First-principles data

r²SCAN predicts that ScZnAl2 in Cmcm has a volume of the unit cell of 269.1 Å³ and a number of atoms in the cell of 16.

PBE predicts that BaCaZr2O6 in Fm-3m has a volume of the conventional unit cell of 588.2 Å³, a number of atoms in the cell of 40 and a volume per atom of 14.70 Å³.

PBEsol gives AlB3P4 in P-43m a volume of the unit cell of 109.9 Å³ and a number of formula units Z of 1.

r2SCAN+SOC gives Ta2Nb2AsP3 in Cm a unit-cell volume (16 atoms) of 259.8 Å³.